Computed values

r2SCAN run on CuGaGeS4 in I-4 finished: √⟨u_c²⟩ of S at 298 K = 0.094 Å, r.m.s. amplitude of thermal vibration of S transverse to the c-axis at T = 298 K = 0.093 Å
r2SCAN run on Ag3Ba2In4Pd in P-4m2 finished: Im ε_inter at ħω = 0.5 eV = 57, Im ε_inter at ħω = 0.75 eV = 48, Im ε_inter at ħω = 1 eV = 32, Im ε_inter at ħω = 1.25 eV = 31, Im ε_inter at ħω = 1.5 eV = 24, Im ε_inter at ħω = 2 eV = 11
r²SCAN with HSE06 band edges run on O2Ti(B), native O interstitial finished: no-phonon line energy for electron trapping by the defect in charge state +1 = 2.76 eV, relaxation energy for electron capture in charge state +1 = 1.61 eV, vertical emission energy for radiative electron capture by the +1 state = 1.15 eV, emission FWHM at room temperature for electron capture in charge state +1 = 0.84 eV
r2SCAN run on FeIr2Rh9 in P4/mmm, recoil-free γ-ray resonance absorption by iridium-193 finished: Ir isomer shift δ (vs. Ir metal) = 0.70 mm/s
r2SCAN run on Al4SnO7 in Pmn21, at 300 K finished: force from third-order IFCs as % of that from second-order IFCs at classical thermal displacements = 14, four-phonon percentage of the total scattering rate of heat-carrying phonons = 9, percentage of κ_lat carried by phonon coherences = 4
r2SCAN run on CaGa2Ir2Mg in P-3m1, recoil-free γ-ray resonance absorption by iridium-193 finished: Ir isomer shift δ (vs. Ir metal) = 0.23 mm/s
r2SCAN run on Nb2Zr3 in R-3m finished: imaginary part of the interband dielectric function averaged over 800–2500 nm = 55.6, spectrally averaged (700–1350 nm) volume-normalised absorption of a small nanosphere in water = 3.8 μm² per μm³, spectrally averaged (400–700 nm) volume-normalised absorption of a small nanosphere in water = 15.4 μm² per μm³
r2SCAN run on LaNi2RuGa4 in R-3m finished: occupation n_4d per Ru atom = 7.6, ruthenium 4d band centre (filled states only, Fermi level at zero) = -2.54 eV, occupation n_4s per Ga atom = 1.1, gallium 4s band centre (filled states only, Fermi level at zero) = -6.96 eV, occupation n_4p per Ga atom = 2.2, gallium 4p band centre (filled states only, Fermi level at zero) = -3.53 eV
r²SCAN+DMFT at 600 K with a fixed double counting and no 4f levels on trivalent Ce run on As7Ce2Cu9Mn3 in P-6 finished: magnetic-ion character at the poorer band edge in DMFT, set to 0 if gapless or if a wide band determines the gap = 0.00 %, DMFT average long-lived local moment per Mn atom = 3.90 Bohr magnetons
r²SCAN+rVV10 run on TiN(100) covered by Mo(110) finished: ideal work of separation (W_sep) = 2.62 J/m2, closest atomic contact across the interface = 2.17 Å, CPD = 1.93 eV
r²SCAN+rVV10 with HSE06 band edges run on ordered InAs0.25P0.75 in Amm2, Ge substituting for P, 2b lattice site, (x, y, z) = (0.5, 0, 0.37), growth limit where this defect forms most easily finished: defect formation energy of the 0 charge state for EF at the valence band edge = 1.10 eV, defect formation energy of the -1 charge state for EF at the valence band edge = 1.24 eV
r2SCAN run on BaCdF8Zn2 in P-1 finished: energy spacing of the two uppermost valence bands = 0.01 eV
r2SCAN run on Ga2Pt4Y3 in C2/m finished: volume per atom = 20 Å³/atom
r²SCAN+rVV10 run on C15H17N3 in P-1 finished: E_form = 0.0 eV atom⁻¹
PBEsol run on InNSc2Y in P4/mmm finished: ρλ figure of merit for basal-plane transport = 21.09 10⁻¹⁶ Ω m², bulk resistivity × MFP, c direction = 20.27 10⁻¹⁶ Ω m², νH = 0.200, polycrystalline P-wave velocity = 6.243 km/s, polycrystalline shear wave velocity = 3.822 km/s, Debye temperature derived from elastic moduli = 473.0 K
r2SCAN run on Mg2MoN4Zn in I-42m finished: one-dimensional rms displacement of Mg atoms at 298 K = 0.076 Å, one-dimensional rms displacement of Zn atoms at 298 K = 0.081 Å, one-dimensional rms displacement of Mo atoms at 298 K = 0.057 Å, one-dimensional rms displacement of N atoms at 298 K = 0.074 Å